First-principles data

Q: What does r²SCAN give for monoclinic PbZn4Te3Se2 (space group C2/m)?
A: The average distance from the Zn site to its 6 nearest neighbors is 2.836 Å.